First-principles data

| formula | space group | method | remark | result |
|---|---|---|---|---|
| CrNi3Al2 intermetallic | Cmmm | PBEsol | - | volume 11.7 Å³ per atom |
| Ag2TeSe2S | Cmc2_1 | r2SCAN+rVV10 | has imaginary modes; without LO-TO splitting | top optical phonon 319 cm⁻¹ |